{"compound": "ordered In0.25Al0.75N", "space_group": "No. 4", "system": "In_Al[0] center (site 1 of 3), 32-atom cell, from the pure elements", "method": "MACE-MPA-0 (machine-learned potential)", "defect formation energy [eV]": 3.19}
{"compound": "Al3Pd4La2Si", "space_group": "No. 115", "method": "rVV10", "remark": "doubtful", "DOS near EF (about ±0.2 eV) [states/eV per atom]": 0.634}
{"compound": "MoO3-II", "space_group": "No. 11", "method": "r2SCAN+rVV10", "electron m* (∥ a) [m_0]": 0.60, "electron effective mass me* along the b direction [m_0]": 0.91}
{"compound": "CuZr4", "space_group": "No. 139", "method": "hybrid DFT (HSE06)", "lowest Γ-point phonon frequency excluding acoustic modes (imaginary reported as negative) [cm-1]": 81.89}
{"compound": "KAuS2O8", "space_group": "No. 15", "method": "hybrid DFT (HSE06)", "theoretical smallest valence-to-conduction band separation at the same k-point [eV]": 3.24}
{"compound": "YBa2O3Br", "space_group": "No. 129", "method": "DFT (r2SCAN)", "effective mass of electrons in the (001) plane [m_0]": 0.54, "electron effective mass me* along the c direction [m_0]": 5.1}
{"compound": "RhNbGe", "space_group": "No. 216", "method": "r2SCAN+rVV10", "formation enthalpy [eV atom⁻¹]": -0.65}
{"compound": "ZrO2(001) [P42/nmc] grown on BaTiO3(100) [P4mm]", "method": "r2SCAN+rVV10", "work per unit area to separate the interface into two free surfaces [J/m²]": 1.45, "shortest film–substrate distance [Å]": 1.92, "interface dipole potential [eV]": 0.499}
{"compound": "ordered MgTe0.5Se0.5", "space_group": "No. 160", "method": "r2SCAN+rVV10", "remark": "without LO-TO splitting", "highest phonon wavenumber at q = 0 (without LO–TO splitting) [cm-1]": 304}
{"compound": "BaTi2O5", "space_group": "Pnma", "system": "N on O's site, site 4c at 0.33 0.25 0.07, in the growth that favours it most", "method": "r2SCAN with HSE06 band edges", "remark": "further charges may be stable", "ΔHf (EF = E_VBM + Eg/2) [eV]": 2.09}
{"compound": "BaTeO3", "space_group": "No. 11", "method": "DFT (r2SCAN)", "O 2p electron count per atom (filled states)": 5.1, "occupied O 2p band center relative to the valence band maximum [eV]": -2.11}
{"compound": "SnBaOTe", "space_group": "No. 62", "system": "at 300 K", "method": "r2SCAN+rVV10", "a-axis κph within one 100 nm crystallite [W m⁻¹ K⁻¹]": 0.65, "lattice thermal conductivity along the b axis within a single 100 nm grain [W m⁻¹ K⁻¹]": 1.1, "c-axis κph within one 100 nm crystallite [W m⁻¹ K⁻¹]": 0.85}
{"compound": "Ti2Zr2N3", "space_group": "C2/m", "system": "on the lattice of Ti2V2N3", "method": "SOGGA", "DOS near EF (about ±0.2 eV) [states/eV per atom]": 0.341}
{"compound": "HfSc2MnS6", "space_group": "No. 146", "system": "at 300 K", "method": "DFT (r2SCAN)", "frequency at 50% cumulative lattice thermal conductivity [cm-1]": 44, "frequency at 90% cumulative lattice thermal conductivity [cm-1]": 159}
{"compound": "Y3Ge4", "space_group": "No. 63", "method": "DFT (r2SCAN)", "formation enthalpy [eV atom⁻¹]": -0.89}
{"compound": "PtCd2Ga", "space_group": "P63/mmc", "method": "DFT (r2SCAN)", "intensity reflection coefficient at 450 nm [%]": 60, "intensity reflection coefficient at 550 nm [%]": 58, "intensity reflection coefficient at 633 nm [%]": 58, "intensity reflection coefficient at 650 nm [%]": 58}